Calculated properties

Task: estimate the PBE result for Rh₆Bi₂As₃ [P-6m2, hexagonal].
Answer: net moment per formula unit 0.00 μB

Task: estimate the r2SCAN+rVV10 result for RbCa₂InBr₆ [Pmn2₁, orthorhombic].
Answer: net moment per formula unit 0.00 μB

Task: estimate the r2SCAN result for Ti2MnIr2ZnAl2 [P-4m2].
Answer: net moment per formula unit 0.00 μB

Q: What does r2SCAN give for GdTaOs₂ [Fm-3m, cubic] (remark: the magnetic order is undecided)?
A: The net moment per formula unit is 7.02 μB.

Task: estimate the r2SCAN result for V₂Co₉Ni [P4/mmm, tetragonal].
Answer: net moment per formula unit 10.48 μB

Q: What does r2SCAN give for Li₃Pt₃H₄ [P2/m, monoclinic]?
A: The net moment per formula unit is 0.00 μB.

Q: What does r2SCAN give for Cd₂P₂O₇ [C2/m, monoclinic]?
A: The net moment per formula unit is 0.00 μB.

Task: estimate the r2SCAN+rVV10 result for Cs2Bi2ThSe6 [P-31m].
Answer: net moment per formula unit 0.00 μB